Simulation summary

Formula, Symmetry, Case, Method, V/N [Å3/atom]
cubic IrRhZnGa, F-43m, "(110) biaxial strain, ε = +3%", DFT-PBEsol, 14